Calculated properties

Formula, Space group, Functional, Hole polaron coupling constant α, Electron Fröhlich coupling constant
AgCu3In4Te8, "P1, #1", r²SCAN, 0.25, 0.089
zinc blende aluminum arsenide, -, r²SCAN, 0.30, 0.23